DFT (PBEsol) gives HfNi2Cu (space group P4/mmm) a unit-cell volume (Z = 1) of 52.51 Å³. PET-OMAD-S (machine-learned potential) predicts that 211 MAX phase V<sub>2</sub>AlC has a unit-cell volume of 93.35 Å³, a number of atoms in the cell of 8 and a volume per atom of 11.67 Å³. DFT (r2SCAN) gives the cesium silver sulfide CsAgS (space group No. 129) a cell volume V (Z = 2) of 168.9 Å³. DFT (PBEsol) predicts that Mn2Co (space group Fmmm) has a unit cell volume (12 atoms) of 127.0 Å³. DFT (r2SCAN) gives the hafnium antimonide Hf<sub>2</sub>Sb (space group No. 58) a volume of the unit cell of 803.5 Å³ and a number of atoms in the cell of 36. DFT (PBEsol) predicts that Li4C2SO5 (space group C2) has a unit cell volume (Z = 2) of 261.9 Å³. DFT (PBEsol) predicts that lacunar spinel Nb<sub>4</sub>GaS<sub>8</sub> has a unit cell volume of 973.3 Å³, a number of formula units Z of 4 and a volume per atom of 18.72 Å³. DFT (r2SCAN) gives Ga7N3Sb2As2 (space group P1) a unit-cell volume (14 atoms) of 255.9 Å³ and a volume per atom of 18.28 Å³.